DFT results

## tetragonal AuCuInGaTe₄ [#82]
PET-OMAD-S (machine-learned potential) results
lowest Γ-point phonon frequency excluding acoustic modes (imaginary reported as negative): 29.84 1/cm

## orthorhombic CaZn₃In [#67]
r²SCAN results
electronic density of states at the Fermi level N(E_F): 0.37 per eV per atom

## orthorhombic FeIn₂TeO₈ [#65], temperature: 600 K
r2SCAN+U results
κ_L ∥ a (within one 100 nm grain): 5.3 W/(m K)
lattice thermal conductivity along the b axis within a single 100 nm grain: 3.5 W/(m K)
c-axis lattice thermal conductivity of a single 100 nm grain: 4.8 W/(m K)

## full-Heusler Co₂FeSi(110) grown on face-centered cubic Au(110)
r2SCAN+rVV10 results
interfacial work of separation: 3.00 J/m^2
minimum atom–atom distance between film and substrate: 2.56 Å
contact potential: -0.258 eV